Calculated properties

compound, space group, system, functional, remark, result
RbC2O2, C2/m, constrained to the CsC2O2 lattice, DFT-PBEsol, -, total (electronic + ionic) dielectric constant 9.2
Th2TiN4, Cmce, -, hybrid DFT (HSE06), -, theoretical energy band gap 1.19 eV
GdPtSbO6, P312, -, DFT (r2SCAN), -, Weiss temperature -0.11 K
Ru3Y on an amorphous ZrO2 substrate, -, -, r2SCAN with HSE06 band edges, a learned potential made the glass; doubtful, p-type SBH 4.12 eV
C15H22O2, C2, -, r2SCAN with spin–orbit coupling, -, VB spin splitting 0.00 meV; spin splitting Δ_CB 0.00 meV
Al6Ge5, R-3c, -, hybrid DFT (HSE06), -, theoretical minimum vertical gap between the valence and conduction bands 1.12 eV
YPt, Cmcm, -, WC, -, density of states within about 0.2 eV of the Fermi energy 0.702 states/eV per atom; mean magnitude of the group velocity on the Fermi surface 4.640 10⁵ m/s
Ca3Mg2Ag, C2/m, "neutral Mg vacancy (next to 2 Ag, 8 Ca and 4 Mg), 36-atom cell, from the pure elements", DFT (LDA), doubtful: it includes the strain energy of another functional's geometry, energy of formation 0.91 eV
Lu2MgGe2, P4/mbm, -, HSE06 with spin–orbit coupling, -, "S_a (undoped, 300 K) 6 μV/K; S_a (undoped, 600 K) 11 μV/K; S_a (undoped, 900 K) 15 μV/K; c-axis Seebeck coefficient α_c (undoped, T = 300 K) 1 μV/K; c-axis Seebeck coefficient α_c (undoped, T = 600 K) 0 μV/K; c-axis Seebeck coefficient α_c (undoped, T = 900 K) -2 μV/K"
EuIrGe3, I4mm, -, DFT (r2SCAN), -, cohesive energy 4.83 eV/atom
La6UO12, R-3, -, DFT (r2SCAN), -, phonon cut-off frequency ν_max 693 cm^-1; mean phonon frequency 274 cm^-1; Debye temperature θ_D from the average phonon frequency 525 K; largest frequency gap in the phonon band structure 77 cm^-1; ZPVE 50.9 meV/atom; specific heat c_v at 298 K 0.317 J g⁻¹ K⁻¹
Rh8Zn, I4/mmm, -, DFT (r2SCAN), -, shear modulus 120 GPa; modulus of elasticity 309 GPa; Poisson's ratio 0.29; ρ_calc 11.9 g/cc; inverse volume compressibility 245 GPa; universal elastic anisotropy index 0.28